DFT results

Q: What does revTPSS give for InMgZr2 (Cmmm)?
A: The unit cell volume is 171.8 Å³, the number of atoms in the cell is 8 and the volume per atom is 21.47 Å³.